Calculated properties

| Compound | Symmetry | Theory | Remark | Result |
|---|---|---|---|---|
| hexagonal Mn3Sn | P63/mmc | rev-vdW-DF2 | other calculations of this phase find no net moment | total magnetic moment 9.58 μB/formula unit |
| MgN3Re | #9 | r2SCAN meta-GGA | - | magnetic moment 0.00 μB per formula unit |
| beta-digallium triselenide | - | optB86b-vdW | - | total magnetic moment per formula unit 0.00 μB |
| Cs4Pb3F10 | Pc | r2SCAN meta-GGA | - | total magnetic moment per formula unit 0.00 μB |
| AgO3Se | #12 | r2SCAN+rVV10 | - | total spin moment per formula unit 0.00 μB |
| Cl4I4O6S2 | #2 | r2SCAN+D4 | - | net moment 0.00 μB/formula unit |
| FeInRh2 | #123 | r2SCAN+SOC | other calculations of this phase find no net moment | magnetic moment per formula unit 4.66 μB |
| Au2C3N3Tl | #8 | r2SCAN meta-GGA | - | net moment per formula unit 0.00 μB |
| In4PSb3 | #25 | HSE06+D3 | - | magnetic moment per formula unit 0.00 μB |
| GeO5Sr3 | #108 | HSE06 hybrid DFT | - | magnetic moment 0.00 μB/formula unit |
| ORuSbY | #129 | r2SCAN meta-GGA | - | total spin moment 0.00 μB per formula unit |
| PdSn2 | Fm-3m | r2SCAN meta-GGA | - | net moment 0.00 μB/formula unit |